{"formula": "Ir2ZnB", "sg": "P63/mmc", "xc": "r2SCAN", "states at Fermi level with spin-orbit coupling [per eV per atom]": 0.35, "cohesive energy with spin-orbit coupling [eV/atom]": 5.38}
{"formula": "MgCr2SnSe6", "sg": "R3", "xc": "r2SCAN", "electron mass (in the ab plane) [m_e]": 0.69, "electron mass (along c) [m_e]": 0.79}
{"formula": "vanadium tetraphosphide (VP4)", "sg": "C2/c", "xc": "r2SCAN", "rms displacement along one axis at 298 K (V) [Å]": 0.069, "rms displacement along one axis at 298 K (P) [Å]": 0.072}
{"formula": "Y4Te3S4", "sg": "C2/m", "xc": "r2SCAN+rVV10", "remark": "has imaginary modes", "most imaginary phonon frequency [cm-1]": -8, "highest phonon frequency [cm-1]": 331, "highest longitudinal phonon frequency at gamma [cm-1]": 328}